DFT results

Task: estimate the r2SCAN result for HgTiTeO6 in P-31c.
Answer: nearest-neighbour Te–O distance 1.93 Å, nearest-neighbour Ti–O distance 1.97 Å and nearest-neighbour Hg–O distance 2.39 Å

Q: What does r2SCAN give for ordered Mg₀.₅Cd₀.₂₅Zn₀.₂₅S in I4̄2m (remark: without LO-TO splitting)?
A: The highest-frequency Γ mode without LO–TO splitting is 348 cm^-1.

Task: estimate the r2SCAN result for Au1 Si2 Y2 in C2/m.
Answer: shear modulus of elasticity 58.6 GPa, modulus of elasticity in tension 147 GPa, Poisson's ratio ν 0.26, density 6.97 g/cc, bulk modulus −V(∂P/∂V) 98.9 GPa and universal elastic anisotropy index 0.26

Task: estimate the r2SCAN result for Au1 Ti3 Zn2 in P4/mmm.
Answer: main component V_zz of the EFG tensor at Zn -4.41 ×10²¹ V/m², asymmetry parameter η of the Zn EFG tensor 0.00, magnitude of C_Q(Zn) 13.0 MHz and highest Zn NQR frequency 3.90 MHz

Task: estimate the PBEsol+DMFT at 600 K with a fixed double counting result for Fe4 Si3 Zn1 in Im3̄m (double counting: fixed, bands: pbesol, kelvin: 600).
Answer: DMFT magnetic-ion character of the band-edge states (lesser of the two edge values, 0 if there is no gap or a broad band defines it) 0.00 %

Task: estimate the vdW-DF-cx result for Ag1 Hf1 Zr2 in P4/mmm (remark: doubtful: it includes the strain energy of another functional's geometry).
Answer: ΔH_f -0.10 eV atom⁻¹

Q: What does r2SCAN+D3(BJ) give for Br1 I2 Li2 Na1 in I4/mmm (at 2 GPa)?
A: The theoretical minimum direct energy gap is 5.252 eV.

Task: estimate the r2SCAN+U result for Cd2 Na1 O6 Pu1 in R3.
Answer: net magnetization 0.085 T

Q: What does HSE06 give for the (2 1 1̄) surface of alpha-Sr₂Cu(BO₃)₂ (terminated by O (out of BO₂) over O (out of BO), B (out of BO), BO (out of BO₂) and Sr₂O₂, from the bulk band edges)?
A: The surface ionization energy is 5.67 eV.

Task: estimate the r2SCAN result for Au4 Ca2 Ga3 Sb1 in P4̄m2.
Answer: density 9.28 g/cc

Task: estimate the r2SCAN+rVV10 result for Cr1 Mn1 S4 in P2/m.
Answer: bare intraband plasma frequency ħω_p 2.58 eV, smallest principal Drude plasma energy ħω_p 2.31 eV, position of the lowest plasmon resonance 7.06 eV, solar absorptance of an opaque sample 61 %, T_lum (film thickness 10 nm) 41 % and spectral width of the hyperbolic regime 0.00 eV

Q: What does r2SCAN+rVV10 give for Cu1 Li2 Sb1 in F4̄3m?
A: The average volume per atom is 15.4 A^3/atom.

Q: What does r2SCAN+rVV10 and r2SCAN give for Sr2MgP2 in Cmc21 (remark: signs depend on the cell's orientation)?
A: The piezoelectric modulus d15 is -0.3 pC/N, the piezoelectric modulus d24 is -11.5 pC/N, the piezoelectric modulus d31 is 0.5 pC/N, the piezoelectric modulus d32 is -8.7 pC/N and the piezoelectric modulus d33 is 9.8 pC/N.

Task: estimate the r2SCAN result for Gd6TeO12 in R-3.
Answer: hole effective mass m_h* in the (001) plane 4.3 mₑ and effective hole mass along the crystallographic c axis 11 mₑ

Q: What does r2SCAN give for As1 Cd1 In1 Mg1 Se2 in P3m1?
A: The shear modulus of elasticity is 20 GPa and the modulus of elasticity in tension is 54 GPa.

Q: What does r2SCAN with HSE06 band edges give for InGaAs₂(110) contacted by Rh (remark: this method failed a lab check: a barrier's change between two contacts on one III–V crystal; this method failed a lab check: a barrier's change between two nitrides or other such compounds on Si or Ge)?
A: The n-type Schottky barrier is 0.00 eV and the p-type Schottky barrier is 0.52 eV.

Task: estimate the r2SCAN+rVV10 result for BaZnSe2 in Pnma.
Answer: shear modulus of elasticity 18.3 GPa, modulus of elasticity in tension 47.9 GPa, Poisson's ratio ν 0.31, density 5.17 g/cc, bulk modulus −V(∂P/∂V) 41.2 GPa and universal elastic anisotropy index 0.68

Task: estimate the r2SCAN result for Au1 Ga5 La1 in P4/mmm.
Answer: ΔH_f -0.37 eV atom⁻¹

Task: estimate the r2SCAN+rVV10 result for S5 Sr2 Te2 in P1̄.
Answer: electron effective mass m_e* (12° off the b-axis) 0.38 mₑ, effective mass of electrons at an angle of 19° to the normal of the ab plane 0.71 mₑ and electron effective mass at 22° from the a axis 3.8 mₑ

Q: What does r2SCAN+rVV10 with HSE06 band edges give for orthorhombic BiGaO₃(001) on a trigonal GeO₂(101̄0) substrate?
A: The VBO (film relative to the substrate) is 2.24 eV and the CBO (film relative to the substrate) is -0.25 eV.

Q: What does r2SCAN give for Ag1 Bi1 F6 Pb1 in P3̄1c?
A: The m_e* is 1.10 mₑ.

Task: estimate the r2SCAN result for Bi1 O6 Rh1 Sr2 in C2/m (remark: has imaginary modes).
Answer: minimum phonon frequency (negative if imaginary) -75 cm^-1

Q: What does r2SCAN give for Ga2 Mg1 Sc2 in P4/mbm?
A: The bare plasma frequency ω_pl is 3.46 eV, the RMS Fermi velocity is 3.80 ×10⁵ m/s, the λ × ρ_0 is 16.1 ×10⁻¹⁶ Ω m², the plasma frequency along the direction where it is lowest is 3.02 eV, the largest principal plasma frequency is 4.21 eV and the resistivity–mean free path product along the best axis is 10.6 ×10⁻¹⁶ Ω m².

Q: What does r2SCAN+U+rVV10 give for Br5 Cs3 Fe1 in I4/mcm?
A: The Cs root mean square displacement (1D RMSD) at 0 K is 0.052 Å, the Fe root mean square displacement (1D RMSD) at 0 K is 0.054 Å and the Br root mean square displacement (1D RMSD) at 0 K is 0.060 Å.